Computed values

When ClEuO3Ti (space group C2/m) is calculated with DFT (r2SCAN), the effective density of states at the valence band edge at room temperature is 4.4e+20 cm⁻³, the valence-band separation Ev1 − Ev2 within the VBM spin channel is 0.00 eV and the separation of the valence-band edges of the two spin channels is 0.50 eV. We ran DFT (r2SCAN) on infinite-layer CaCuO2 and found that its B/G is 1.83, its longitudinal acoustic velocity is 7.01 km s⁻¹, its transverse elastic wave velocity vt is 3.94 km s⁻¹, its average speed of sound is 4.38 km s⁻¹, its characteristic Debye temperature Θ is 576 K and its κph,min is 1.6 W m-1 K-1. We ran DFT (LDA) on MoPt3Se10Sn (space group P3m1) and found that its near-Fermi-level density of states (DOS, window half-width ≈ 0.4 eV) is 0.313 states/eV per atom. When mobile electrons in B3H11LiN (space group Cc) is calculated with r2SCAN with spin–orbit coupling, the S (300 K, doping 1e+18 cm⁻³) is -578 μV K⁻¹, the S (300 K, doping 1e+19 cm⁻³) is -382 μV K⁻¹, the S (300 K, doping 1e+20 cm⁻³) is -201 μV K⁻¹ and the S (300 K, doping 1e+21 cm⁻³) is -76 μV K⁻¹. We ran DFT (r2SCAN) on CaIrSb2 (space group P4/nmm) and found that its ε2^inter(3 eV) is 7.9 and its ε2^inter(5 eV) is 7.4. When Br8ScSr2Tl (space group P2/m) is calculated with r2SCAN+rVV10, the main component Vzz of the EFG tensor at Tl is 10.9 ×10²¹ V/m², the Tl quadrupolar asymmetry parameter ηQ is 0.95, the main component Vzz of the EFG tensor at Sr is 2.22 ×10²¹ V/m², the Sr quadrupolar asymmetry parameter ηQ is 0.89, the Sr quadrupolar coupling constant CQ (absolute value) is 16.4 MHz and the highest nuclear quadrupole resonance frequency of strontium is 2.54 MHz. When the C3NbTi5 (001) surface (space group C2/m) is calculated with r2SCAN+rVV10, the surface energy per unit area is 2.95 J/m2. When F6MgRh (space group R-3) is calculated with DFT (r2SCAN), the mean atomic volume is 12.2 Å³ per atom.